Computed values

crystal & space group & system & experimental value & method & result \\
\hline
VZn₃Ga₃ & R3̄m & - & - & PBEsol & lowest Γ-point phonon frequency excluding acoustic modes (imaginary reported as negative) 61.36 1/cm; e-ph resistivity at room temperature (I ∥ ab) 12.19 micro-ohm cm; c-axis electron-phonon resistivity at room temperature 18.72 micro-ohm cm; total EPC strength λ 0.281; mean free path l_e of conduction electrons at room temperature 11.00 nm \\
Y₃Mg₂RhPt₂Zn & Amm2 & - & - & r2SCAN & per-atom electron population of the occupied Zn(3d) states 10; centre of gravity of the occupied Zn 3d states with respect to the Fermi energy -7.23 eV \\
TiNbZn₄ & F4̄3m & neutral vacancy on the Nb sublattice (V_Nb), 24 atoms per supercell & - & HSE06 & electronic DOS in a window of about ±0.4 eV centered on the Fermi energy 0.527 states/eV per atom \\
silicon(IV) oxide & Pnma & - & SiO2 (quartz, P3121): refractive index 1.553 (at 589.3 nm, 293 K); SiO2 (α-quartz, P3121): electronic permittivity 2.4 & r2SCAN & lowest Γ-point phonon frequency excluding acoustic modes (imaginary reported as negative) 99.75 1/cm; orientationally averaged electronic relative permittivity ε_r,∞ 3.087; orientationally averaged refractive index in the long-wavelength limit 1.757 \\